Computed values

r2SCAN run on tetragonal La5PtZn4 (#123) finished: calculated Eg (with SOC) = 0.00 eV